Simulation summary

r2SCAN run on erbium tin antimonide (Er2SnSb2) (P4/nmm) finished: volume of the conventional unit cell = 277.4 Å³, number of atoms in the cell = 10
r2SCAN run on L12 Fe3Pt (Pm-3m) finished: volume of the conventional unit cell (4 atoms) = 52.51 Å³
r2SCAN run on Co3Zn5 intermetallic (Cmmm) finished: volume of the conventional unit cell = 199.8 Å³, number of atoms in the cell = 16
r²SCAN+D3(BJ) run on Li2TeI6 (R-3) finished: volume of the conventional unit cell (hexagonal axes, 27 atoms) = 944.5 Å³, volume per atom = 34.98 Å³
r2SCAN run on zinc titanium tin nitride (Zn2TiSnN4) (Pmn21) finished: volume of the conventional unit cell = 203.4 Å³, number of formula units Z = 2, volume per atom = 12.71 Å³
HSE06 run on PdPtAgZn intermetallic (I4/mmm) finished: volume of the conventional unit cell = 243.9 Å³, number of formula units Z = 4
rMS-RPBEl run on SnPb3Se2Te2 (Fmm2) finished: volume of the conventional unit cell = 1042 Å³, number of atoms in the cell = 32
r²SCAN+rVV10 run on La3Ge5 (Fdd2) finished: volume of the conventional unit cell (Z = 8) = 1585 Å³
rev-vdW-DF2 run on In2Al2Ga2Te5Se (Cm) finished: volume of the conventional unit cell (24 atoms) = 760.4 Å³
SevenNet-l3i5 (machine-learned potential) run on barium lanthanum silver oxide (BaLaAgO4) (I4mm) finished: volume of the conventional unit cell (Z = 2) = 227.1 Å³
r2SCAN run on Ni2AgCuIn2 intermetallic (P3m1) finished: volume of the conventional unit cell = 90.40 Å³, number of formula units Z = 1, volume per atom = 15.07 Å³
r2SCAN run on Rh2Ge3Te3 (R-3) finished: volume of the conventional unit cell (hexagonal axes, 96 atoms) = 2181 Å³
HSE06 run on AuGaTe2 (Ibam) finished: volume of the conventional unit cell (16 atoms) = 515.2 Å³
HSE06 run on cerium tin oxide (CeSn3O8) (Pm-3m) finished: volume of the conventional unit cell = 136.7 Å³, number of formula units Z = 1, volume per atom = 11.39 Å³
AM05 run on CSi3O8 (P3m1) finished: volume of the conventional unit cell = 185.8 Å³, number of formula units Z = 1, volume per atom = 15.48 Å³
PBE+D3(BJ) run on Hf3SnSe2S6 (C2/m) finished: volume of the conventional unit cell (24 atoms) = 546.9 Å³
r2SCAN run on potassium zinc gallium arsenide (KZnGaAs2) (P3m1) finished: volume of the conventional unit cell (5 atoms) = 120.3 Å³
PBEsol run on Rb2NaAgTiTe4 (C222) finished: volume of the conventional unit cell (18 atoms) = 648.9 Å³
r2SCAN run on barium strontium hafnium oxide (BaSrHf2O6) (Imm2) finished: volume of the conventional unit cell (20 atoms) = 283.0 Å³
PBEsol run on tin sulfide (SnS) (P42/mmc) finished: volume of the conventional unit cell = 102.0 Å³, number of formula units Z = 2
PET-OMat-S (machine-learned potential) run on ZrSiN2 (Pmmn) finished: volume of the conventional unit cell (8 atoms) = 80.82 Å³, volume per atom = 10.10 Å³
rev-vdW-DF2 run on β-BiI (C2/m) finished: volume of the conventional unit cell = 647.8 Å³, number of atoms in the cell = 16
r2SCAN run on lanthanum palladium sulfide (LaPd3S4) (Pm-3n) finished: volume of the conventional unit cell = 309.9 Å³, number of atoms in the cell = 16, volume per atom = 19.37 Å³
HISS run on Ta (Im-3m) finished: volume of the conventional unit cell = 36.25 Å³, number of atoms in the cell = 2
HSE06 run on CoAu3In4 intermetallic (P-3m1) finished: volume of the conventional unit cell = 168.2 Å³, number of atoms in the cell = 8
PBEsol run on titanium rhodium silicide (Ti2RhSi2) (P4/mbm) finished: volume of the conventional unit cell = 143.1 Å³, number of atoms in the cell = 10
PET-MAD-S 1.6 (machine-learned potential) run on InGaPAs (P3m1) finished: volume of the conventional unit cell = 291.4 Å³, number of formula units Z = 3
r2SCAN run on Sr2Ca7(O2)(OH)16 (C2/m) finished: volume of the conventional unit cell (Z = 2) = 992.4 Å³, volume per atom = 11.54 Å³
WC run on Zr4MoN5 (R-3m) finished: volume of the conventional unit cell (hexagonal axes, Z = 3) = 345.1 Å³
PBE+D3(BJ) run on HfZrSe3O3 (Pm) finished: volume of the conventional unit cell (8 atoms) = 146.8 Å³, volume per atom = 18.35 Å³
MACE-MPA-0 (machine-learned potential) run on GaAl2BN4 (Aem2) finished: volume of the conventional unit cell = 305.7 Å³, number of formula units Z = 4, volume per atom = 9.553 Å³
r2SCAN run on Li2Cd2PSb (R3m) finished: volume of the conventional unit cell (hexagonal axes, 18 atoms) = 392.1 Å³, volume per atom = 21.78 Å³